With G0W0@r2SCAN, we obtain for α-Ga2O3 in R-3c a calculated Eg (G0W0) of 5.32 eV. As measured, Ga2O3 (R-3c) has a band gap of 5.1 eV (α, corundum). With HSE, we obtain for NaTlCdCl6 in P-31c a calculated E_gap of 3.59 eV. With HSE06 + spin-orbit coupling, we obtain for electrons in RbScCr2O8 in C2/m a Seebeck coefficient at 900 K and a carrier concentration of 1e+18 cm⁻³ of -743 uV/K, a Seebeck coefficient at 900 K and a carrier concentration of 1e+19 cm⁻³ of -545 uV/K, a Seebeck coefficient at 900 K and a carrier concentration of 1e+20 cm⁻³ of -349 uV/K and a Seebeck coefficient at 900 K and a carrier concentration of 1e+21 cm⁻³ of -170 uV/K. With r²SCAN, we obtain for Rb2Bi2(SeO3)3F2 in Cm, monoclinic a B/G of 2.27, a longitudinal sound velocity vL of 3.42 km s⁻¹, a shear sound velocity of 1.80 km s⁻¹, an average sound velocity of 2.01 km s⁻¹, a Debye temperature (ΘD) of 234 K and a κ_min of 0.59 W m⁻¹ K⁻¹. Calculations on amorphous Hf61La39 oxynitride with 39% N with r2SCAN+rVV10 (remark: a learned potential made the glass) yield a mass density (ρ) of 8.24 g cm⁻³. With DD-r2SCANH, we obtain for C5H5FBrN in P21/m (at 1.5 GPa) a calculated E_gap of 5.06 eV. With r2SCAN+rVV10, we obtain for a titanium nitride (100) (Fm-3m)/cadmium silicon arsenide (101) (I-42d) junction a closest atomic contact across the interface of 2.52 angstrom and an interface dipole potential of -1.40 eV. Calculations on Na2Mg2Al(PO4)3 in C2, monoclinic with r²SCAN yield an incompressibility of 36 GPa. With r²SCAN, we obtain for Ag2Bi in Fd-3m, cubic an incompressibility of 80 GPa. Calculations on Au in I-43d with r2SCAN, harmonic yield a lowest zone-center optical phonon frequency from r2SCAN (imaginary modes shown as negative) of 31 cm-1, a frequency of the top phonon branch at Γ at the r2SCAN level, ignoring LO-TO splitting of 141 cm-1, a r2SCAN frequency of the softest cell-doubling mode (imaginary shown as negative) of 32 cm-1, a largest-magnitude imaginary frequency in the r2SCAN phonon spectrum (shown as negative, 0 if none) of 0 cm-1, a highest phonon frequency calculated with r2SCAN of 141 cm-1 and a r2SCAN phonon frequency averaged over all modes of 82 cm-1. Calculations on Mn2Cu2N in P4/mmm, tetragonal with PBEsol+DMFT yield a largest screened d-shell local moment in the paramagnetic phase of 3.687 μB and a largest instantaneous d-shell magnetic moment of 3.770 μB. Calculations on Rb2NaScI6 in Fm-3m with r2SCAN+rVV10 shifted to the HSE06 gap yield a static refractive index n(0) of 1.93, an ε∞ of 3.72, a refractive index at 589 nm of 2.01, a νd of 14, an E_onset (direct absorption, α = 1/μm) of 3.49 eV and a calculated blueshift of the absorption onset from the bandgap of 0.14 eV. With r2SCAN+U, we obtain for Sr3ScCrO6 in R-3c, rhombohedral a Néel temperature TN of 9.2 K, a mean-field ordering temperature of 25 K, a paramagnetic Curie temperature θp of -30 K, a magnon bandwidth of 4.5 meV, a maximum spin-wave velocity of 3.6 km s⁻¹ and a lowest magnon propagation speed of 0.75 km s⁻¹. Calculations on C32H28F6N8O4Zn in P-1, triclinic with r2SCAN+rVV10 yield an electron effective mass of 6.30 m₀. Calculations on a zinc fluoride (101) (P4_2/mnm)/CaGeN2(101) (I-42d) junction with r2SCAN+rVV10 yield an interfacial work of separation of 1.54 J m⁻², a closest atomic contact across the interface of 1.89 angstrom and an interface dipole potential of 1.84 eV. With r²SCAN, we obtain for a complex of substitutional Ag on the Zn site and an O vacancy defect (Ag(Zn)–Vac(O)) in wurtzite zinc(II) oxide a metastable (+/0) defect level above the top of the valence band of 0.63 eV and a metastable (0/−) defect level above the top of the valence band of 0.73 eV. Calculations on BaSi2As2 in P4_2mc, tetragonal with r2SCAN+rVV10 yield a phonon free energy Fph(50 K) of 37 meV/atom, a phonon free energy Fph(100 K) of 33 meV/atom, a phonon free energy Fph(200 K) of 15 meV/atom, a phonon free energy Fph(298 K) of -14 meV/atom, a phonon free energy Fph(600 K) of -143 meV/atom and a phonon free energy Fph(1000 K) of -373 meV/atom. With r2SCAN+U, we obtain for Zn3FeO4 in P2_1, monoclinic a max. atomic moment of 3.30 μB and a magnetisation μ0M of 0.00 T. Calculations on Ca15Ag16Zn(PO4)16 in P1, triclinic with r²SCAN yield a cell volume per atom of 12.3 Å3/atom. With HSE, we obtain for Gd24Ga7BO48 in Cm, monoclinic a calculated E_gap of 5.29 eV. Calculations on MgZn2BeO4 in I-42m, tetragonal with r²SCAN (remark: signs depend on the cell's orientation) yield a piezoelectric constant e14 of -0.65 C m⁻² and a piezoelectric constant e36 of -0.88 C m⁻². With HSE, we obtain for ordered Sr1.5Ca0.5PuN3 in C2/m, monoclinic a calculated Eg (direct) of 1.56 eV. Calculations on MoRu7 in P-6m2, hexagonal with r²SCAN yield a N(EF) of 0.75 per eV per atom. With r²SCAN, we obtain for the (221) surface of InGa3N4 in P-43m (remark: may be polar) a surface energy σ of 2.29 J m⁻².